r2SCAN + spin-orbit coupling predicts that Cl7 Cs2 Nb3 O5 (C2/c) has a spin-splitting energy ΔE (VB) of 0.00 meV, a valence-band spin-splitting constant of 0.00 eV Å, a spin splitting Δ_CB of 0.00 meV and a CB spin-splitting coefficient α of 0.00 eV Å. r2SCAN+rVV10 predicts that Hf2SnPtTe8 (P3m1) has a frequency of the lowest Γ-point optical mode (negative values denote imaginary frequencies) of 13.70 cm^-1. r2SCAN + spin-orbit coupling predicts that Cr1 Ir1 Ni6 (I4/mmm) has a MAE/V of 3.20 MJ/m³ and a spin magnetization of 0.15 T. DFT-HSE06 predicts that a neutral N interstitial in TiNb3C3 (R3m) (28-atom cell, from the pure elements) (remark: doubtful: it includes the strain energy of another functional's geometry) has an energy of formation of -3.0 eV. GAM predicts that delafossite AgInO2 (R-3m) (-3% biaxial strain in (11-20), no Poisson relaxation) has an average electron effective mass of 0.29 m_0. r2SCAN+rVV10 gives CsLa3SnTe3 (P21/m) a density ρ of 5.61 g/cm^3, an energy relative to competing phases of 18 meV atom⁻¹ and a cohesion energy of 4.64 eV atom⁻¹. DFT-r2SCAN predicts that Al1 O6 Sr2 W1 (Fm-3m) has a density ρ of 6.89 g/cm^3, an energy relative to competing phases of 45 meV atom⁻¹, a cohesion energy of 6.22 eV atom⁻¹ and a density of states at the Fermi energy of 0.33 per eV per atom. DFT-HSE06 predicts that SrCa2ONF (Pnma) has an E_f of -2.3 eV atom⁻¹. r2SCAN + spin-orbit coupling gives Al3 C3 Lu1 (P63/mmc) (remark: The undoped crystal's own electrons and holes change the coefficient by 10 μV/K or more up to 10¹⁹ per cm³ at 600 K and up to 10²⁰ at 900 K, and the second set's often at heavier doping and lower temperature too. Those values, of which some even have their sign reversed, hang on the gap, and on giving electrons and holes the same relaxation time. r2SCAN usually makes a gap too narrow. HSE06 gives these bands a gap of 0.70 eV) an intrinsic σ/τ at 300 K of 0.011 ×10¹⁸ per Ω m s, an intrinsic σ/τ at 600 K of 0.43 ×10¹⁸ per Ω m s and an intrinsic σ/τ at 900 K of 1.9 ×10¹⁸ per Ω m s. r2SCAN+rVV10 gives Ag1 K1 Se3 Zr1 (P21/m) an E_hull of 0.0 meV atom⁻¹, a cohesion energy of 4.29 eV atom⁻¹ and a density ρ of 5.17 g/cm^3. r2SCAN+U predicts that EuCuO2 (R-3m) has an EFG tensor eigenvalue V_zz for Cu of -11.2 ×10²¹ V/m², a quadrupole asymmetry parameter for copper of 0.00, an absolute value of eQV_zz/h at the copper nucleus of 59.5 MHz, a maximum copper nuclear quadrupole resonance (NQR) frequency of 29.8 MHz, an EFG tensor eigenvalue V_zz for O of 5.08 ×10²¹ V/m² and a quadrupole asymmetry parameter for oxygen of 0.00. PET-OMAD-S (machine-learned potential) predicts that B1 Ni1 (I41/amd) has a VRH shear modulus G of 109.7 GPa, a modulus of elasticity (Hill average) of 290.0 GPa, an energy relative to the Cmcm phase of 0.76 meV atom⁻¹, a Voigt-Reuss-Hill Poisson ratio ν_VRH of 0.322, a longitudinal acoustic velocity (polycrystalline average) of 7.537 km s⁻¹ and a v_t (polycrystal) of 3.865 km s⁻¹. DFT-r2SCAN gives HfNi7Mn8 (Fd-3m) (far pair) a closest separation of the Hf atom pair of 5.118 angstrom. DFT-r2SCAN predicts that Sc4Ti3O12 (P1) (remark: signs depend on the cell's orientation) has an electronic EO coefficient r11^el of -0.91 pm/V, an electronic EO coefficient r31^el of -0.29 pm/V, an electronic EO coefficient r21^el of -0.35 pm/V, an electronic EO coefficient r62^el of -0.34 pm/V, an electronic EO coefficient r12^el of 0.24 pm/V and an electronic EO coefficient r33^el of 0.07 pm/V. DFT-PBEsol predicts that Hf1 Si1 W1 (Fmmm) has a calculated energy band gap of 0.0 eV. r2SCAN + spin-orbit coupling predicts that Co6 Ga1 Y12 (Im-3) has an orbital moment μ_L of Y for spins parallel to the a axis of -0.004 μ_B and an orbital moment μ_L of Co for spins parallel to the a axis of 0.046 μ_B.